When amorphous B18Co7Fe75 is calculated with DFT-r2SCAN (remark: a learned potential made the glass), the harmonic cV at 100 K is 0.233 J g⁻¹ K⁻¹, the harmonic cV at 150 K is 0.332 J g⁻¹ K⁻¹, the harmonic cV at 200 K is 0.391 J g⁻¹ K⁻¹, the harmonic cV at 250 K is 0.427 J g⁻¹ K⁻¹, the harmonic cV at 300 K is 0.450 J g⁻¹ K⁻¹ and the harmonic cV at 400 K is 0.476 J g⁻¹ K⁻¹.
When amorphous Si56Zr24Al20 oxynitride with 50% N is calculated with r²SCAN+rVV10 (remark: a learned potential made the glass), the harmonic cV at 100 K is 0.186 J g⁻¹ K⁻¹, the harmonic cV at 150 K is 0.314 J g⁻¹ K⁻¹, the harmonic cV at 200 K is 0.425 J g⁻¹ K⁻¹, the harmonic cV at 250 K is 0.518 J g⁻¹ K⁻¹, the harmonic cV at 300 K is 0.594 J g⁻¹ K⁻¹ and the harmonic cV at 400 K is 0.703 J g⁻¹ K⁻¹.
We ran r²SCAN+rVV10 on amorphous Si80B20 oxide (remark: a learned potential made the glass; the cells have voids) and found that its harmonic cV at 500 K is 1.00 J g⁻¹ K⁻¹ and its harmonic cV at 600 K is 1.08 J g⁻¹ K⁻¹.
We ran DFT-r2SCAN on amorphous B21Co55Fe24 (remark: a learned potential made the glass) and found that its harmonic cV at 500 K is 0.488 J g⁻¹ K⁻¹ and its harmonic cV at 600 K is 0.497 J g⁻¹ K⁻¹.
We ran r²SCAN+rVV10 on amorphous Na2O-doped SiO2 (14.3 mol% Na2O) (remark: a learned potential made the glass) and found that its harmonic cV at 500 K is 0.996 J g⁻¹ K⁻¹ and its harmonic cV at 600 K is 1.06 J g⁻¹ K⁻¹.
We ran r²SCAN+rVV10 on amorphous As17Sb13Se44Te26 (remark: a learned potential made the glass) and found that its harmonic cV at 100 K is 0.199 J g⁻¹ K⁻¹, its harmonic cV at 150 K is 0.227 J g⁻¹ K⁻¹, its harmonic cV at 200 K is 0.239 J g⁻¹ K⁻¹, its harmonic cV at 250 K is 0.246 J g⁻¹ K⁻¹, its harmonic cV at 300 K is 0.249 J g⁻¹ K⁻¹ and its harmonic cV at 400 K is 0.253 J g⁻¹ K⁻¹.
We ran r²SCAN+rVV10 on amorphous Si67B33 oxynitride with 18% N (remark: a learned potential made the glass) and found that its harmonic cV at 500 K is 1.03 J g⁻¹ K⁻¹ and its harmonic cV at 600 K is 1.11 J g⁻¹ K⁻¹.
When amorphous Ti65Pb19Nb16 oxide is calculated with r²SCAN+rVV10 (remark: a learned potential made the glass), the harmonic cV at 100 K is 0.195 J g⁻¹ K⁻¹, the harmonic cV at 150 K is 0.293 J g⁻¹ K⁻¹, the harmonic cV at 200 K is 0.370 J g⁻¹ K⁻¹, the harmonic cV at 250 K is 0.428 J g⁻¹ K⁻¹, the harmonic cV at 300 K is 0.470 J g⁻¹ K⁻¹ and the harmonic cV at 400 K is 0.525 J g⁻¹ K⁻¹.
We ran r²SCAN+rVV10 on amorphous Si0.35C0.65 (ρ = 2.462 g/cm³) (remark: a learned potential made the glass) and found that its harmonic cV at 100 K is 0.181 J g⁻¹ K⁻¹, its harmonic cV at 150 K is 0.352 J g⁻¹ K⁻¹, its harmonic cV at 200 K is 0.513 J g⁻¹ K⁻¹, its harmonic cV at 250 K is 0.654 J g⁻¹ K⁻¹, its harmonic cV at 300 K is 0.772 J g⁻¹ K⁻¹ and its harmonic cV at 400 K is 0.949 J g⁻¹ K⁻¹.
We ran r²SCAN+rVV10 on amorphous Al0.7Si0.14Hf0.09La0.07OxNy (N/(N+O) = 0.16) (remark: a learned potential made the glass) and found that its harmonic cV at 100 K is 0.182 J g⁻¹ K⁻¹, its harmonic cV at 150 K is 0.304 J g⁻¹ K⁻¹, its harmonic cV at 200 K is 0.410 J g⁻¹ K⁻¹, its harmonic cV at 250 K is 0.497 J g⁻¹ K⁻¹, its harmonic cV at 300 K is 0.566 J g⁻¹ K⁻¹ and its harmonic cV at 400 K is 0.662 J g⁻¹ K⁻¹.
We ran r²SCAN+rVV10 on amorphous La2O3-Y2O3-BaO (16.5 mol% Y2O3 and 16.5 mol% BaO, balance La2O3) (remark: a learned potential made the glass) and found that its harmonic cV at 500 K is 0.378 J g⁻¹ K⁻¹ and its harmonic cV at 600 K is 0.384 J g⁻¹ K⁻¹.
We ran r²SCAN+rVV10 on amorphous Si oxynitride with 21% N (remark: a learned potential made the glass) and found that its harmonic cV at 500 K is 0.967 J g⁻¹ K⁻¹ and its harmonic cV at 600 K is 1.03 J g⁻¹ K⁻¹.